[DFT-r2SCAN] CsNiPd14BS2 (No. 1): formation energy = -0.2 eV per atom
[MS2] GaAl3NAs3 (P3m1): theoretical band gap = 0.0 eV
[r2SCAN+U] MnVSb2O8 (Cmmm): electron mass (along c) = 2.3 m_e, electron mass (along b) = 10 m_e, electron mass (along a) = 11 m_e
[DFT-r2SCAN] La3ZnIn3 intermetallic (No. 12): electrons per atom (filled shells, La 5d) = 2.1, band centre from the Fermi level (filled shells, La 5d) = -1.51 eV, electrons per atom (filled shells, La 4f) = 0.1, band centre from the Fermi level (filled shells, La 4f) = -0.94 eV, electrons per atom (filled shells, Zn 3d) = 9.9, band centre from the Fermi level (filled shells, Zn 3d) = -7.20 eV
[DFT-r2SCAN] filled skutterudite YbFe4P12: band centre from the Fermi level (filled shells, P 3p) = -4.01 eV
[DFT-r2SCAN] Rh2Ge on CdZnTe2(001): interface energy = 1.05 J/m²
[r2SCAN with HSE06 band edges] CaMg3SiN4 (No. 88), Si-site vacancy (remark: further charges may be stable): transition level above valence band (+4/+3) = 0.64 eV, transition level below conduction band (+4/+3) = 3.07 eV, transition level above valence band (+3/+2) = 0.84 eV, transition level below conduction band (+3/+2) = 2.87 eV, transition level above valence band (+2/+1) = 1.40 eV, transition level below conduction band (+2/+1) = 2.30 eV
[r2SCAN+rVV10] cesium potassium lithium bromide CsK2LiBr4 (No. 63): nearest neighbours (Li–Br) = 2.48 Å, nearest neighbours (K–Br) = 3.18 Å, nearest neighbours (Cs–Br) = 3.66 Å